* BaFe2(PO4)2 in P1: r²SCAN+U (remark: without LO-TO splitting) top zone-centre optical mode 1168 1/cm